{"compound": "BaSrRu₂Si₂", "space_group": "P4mm, #99", "method": "r2SCAN+rVV10", "exfoliation energy [meV/Å²]": 35.0, "exfoliation energy [meV/atom]": 106, "layer states at Fermi level [per eV per atom]": 0.27, "layer band overlap [eV]": 0.23, "layer step in vacuum level [eV]": 0.35}